DFT results

Crystal	Space group	Functional	Width of hyperbolic range [eV]	Mean interband ε2 from 800 to 2500 nm
Y2Pt3AuAl4	P-4m2	r²SCAN	0.00	37
Ag2InSn	P4/mmm	r²SCAN	0.00	27
HoCd2	P6/mmm	r²SCAN	0.00	18
SrMg2InSn2	P-3m1	r²SCAN	0.00	29
MgPt7In2P2	I4/mmm	r²SCAN	0.00	52
Ca2SnBiN	P4/mmm	r²SCAN	0.00	32
SrAuZn2In	Imm2	r²SCAN	0.00	29
Sc2PdZn5	Cmcm	r²SCAN	0.00	46
Mg2AgIn	P4/mmm	r²SCAN	0.00	43
BaCa2LaRu	P4/mmm	r²SCAN	0.00	28
Mg5Pd4In4	I4/m	r²SCAN	0.00	45
ZrNiBN	P4/nmm	r²SCAN	0.00	20